Simulation summary

Sc2Co4BCSi2 (Amm2)
functional: r2SCAN meta-GGA
volume: 11.3 Å³ per atom